## HfZr$_{2}$TiSi$_{4}$ (Pm, monoclinic)
PET-OMat-S (machine-learned potential) results
unit cell volume: 135.6 Å³
number of formula units Z: 1
volume per atom: 16.94 Å³

## NaLuHg$_{2}$O$_{4}$ (Pmma, orthorhombic)
DFT (r2SCAN) results
cell volume V: 261.9 Å³
number of formula units Z: 2